Calculated properties

tetragonal Ag5Al in P4/mmm, No. 123 (+1.5% uniaxial strain along [100], other dimensions held) was studied in r2SCAN meta-GGA, where its lowest optical-branch frequency at the BZ center (negative for an imaginary mode) equals 53.69 cm^-1. Within r2SCAN+U+rVV10, trigonal RbMgCrCl6 in P312, No. 149 is found to have an energy above the hull (EAH) of 27 meV atom⁻¹ and a volumetric mass density of 2.50 g/cm3.